NH$_4$Zr$_2$(PO$_4$)$_3$ in R3c, rhombohedral
functional: r2SCAN
mean Bader charge (N): -1.12 e
mean Bader charge (H): 0.50 e
mean Bader charge (Zr): 2.83 e
mean Bader charge (P): 3.91 e
mean Bader charge (O): -1.52 e

IrSbS in Pca2$_1$, orthorhombic
functional: r2SCAN
mean Bader charge (Ir): -0.23 e
mean Bader charge (Sb): 0.82 e
mean Bader charge (S): -0.59 e

C$_{10}$H$_8$ClN$_3$O$_2$Zn in P$\bar{1}$, triclinic
functional: r2SCAN+rVV10
mean Bader charge (Zn): 1.30 e
mean Bader charge (C): 0.39 e
mean Bader charge (O): -1.26 e
mean Bader charge (N): -0.99 e
mean Bader charge (H): 0.12 e
mean Bader charge (Cl): -0.69 e

SrZr$_4$N$_6$ in Cmcm, orthorhombic
functional: r2SCAN
mean Bader charge (Sr): 1.49 e
mean Bader charge (Zr): 2.31 e
mean Bader charge (N): -1.79 e